Calculated properties

crystal; space group; system; theory; remark; result; experiment
LiCaP3O9; P-1, No. 2; -; r2SCAN meta-GGA; -; "slope of Eg versus pressure 63.2 meV/GPa; calculated ∂Eg/∂(ln V) -3.16 eV; calculated direct-gap volume deformation potential aV -3.55 eV; bulk modulus 50.0 GPa"; -
SnS2; Fd-3m; Co on Sn's site; r2SCAN with HSE06 band edges; further charges may be stable; "ε(+2/0) − Ev 0.40 eV; Ec − ε(+2/0) 1.68 eV; acceptor ionization energy (0/-1) 0.86 eV; Ec − ε(0/-1) 1.22 eV"; -
wurtzite AlAs; P63mc; -; evGW0 from r2SCAN; -; Eg^dir (evGW₀) 3.02 eV; AlAs (cubic, F-43m): smallest direct gap = 2.95 eV
AlWO4; Cmmm, No. 65; -; HSE06 hybrid DFT; -; "electronic part of the relative permittivity (εel) 5.43; refractive index n 2.33; Δn 0.838; reflectance R (hν < Eg) 0.160; electronic dipole polarizability 8.59 Å³ per formula unit"; -
Ti4AgGaC2; P6_3/mmc, No. 194; -; r2SCAN meta-GGA; -; "zz component of the Ag electric-field-gradient tensor in its principal axis system -5.70 ×10²¹ V/m²; Ag-site field-gradient asymmetry parameter 0.00; zz component of the Ga electric-field-gradient tensor in its principal axis system -15.7 ×10²¹ V/m²; Ga-site field-gradient asymmetry parameter 0.00; size of the Ga NMR quadrupolar coupling CQ 65.0 MHz; highest Ga NQR frequency 32.5 MHz"; -
CsKZn2Sb2; P-3m1, No. 164; -; HSE06 hybrid DFT; -; calculated energy gap 1.3 eV; -
Sr2AcNpN4; P2/m, No. 10; -; r2SCAN meta-GGA; -; Np spin moment magnitude (with SOC) 1.78 Bohr magnetons; -
Sr4Mo3O10; I4/mmm, No. 139; -; r2SCAN+rVV10; -; V/N 13 Å^3/atom; -
Hf2TaMn9; R-3m, No. 166; -; r2SCAN + spin-orbit coupling; -; "μ_orb of Hf (spins ∥ [0.50 1 0.01]) -0.016 Bohr magnetons; m_orb(Hf) for M ∥ a -0.018 Bohr magnetons"; -
glassy hafnium-silicon-nitrogen-oxygen (18.2 at.% Hf, 18.2 at.% Si, 18.2 at.% N and 45.5 at.% O); -; Cl_i, avg. over sites; HSE06 hybrid DFT; "this method missed its lab check in oxides; a learned potential made the glass"; "Et − EV, vertical transition 0 → -1 2.67 eV; vertical transition level (0 → -1), depth below the conduction band minimum 1.68 eV"; -
MgHfPd2; Fm-3m, No. 225; -; r2SCAN meta-GGA; without LO-TO splitting; maximum zone-center phonon frequency (no LO-TO splitting) 265 cm^-1; -
chalcopyrite copper thiogallate; -; uniaxially strained by -3% along [110], zero transverse strain; PET-OMat-S (machine-learned potential); -; "strain energy per atom 7.183 meV per atom; tension-positive uniaxial stress -4.148 GPa"; -
Ca3Au9Al2; Immm, No. 71; -; r2SCAN meta-GGA; -; D(EF) 0.29 per eV per atom; -
SrAgGe2; P2_1/m, No. 11; -; r2SCAN meta-GGA; -; "dNN(Ge–Ge) 2.49 Å; minimum silver–germanium bond distance d_min 2.60 Å; minimum strontium–germanium bond distance d_min 3.28 Å"; -
cubic SrN2O6(111)/rhombohedral InSe(0001) heterojunction; -; -; r2SCAN+rVV10 with HSE06 band edges; -; "valence-band edge of SrN2O6 above that of InSe -4.22 eV; conduction-band edge of SrN2O6 above that of InSe 0.44 eV"; -
Ba3Sr4Ca; Immm; -; r2SCAN meta-GGA; -; ρλ figure of merit along the worst transport axis 90.3 ×10⁻¹⁶ Ω m²; -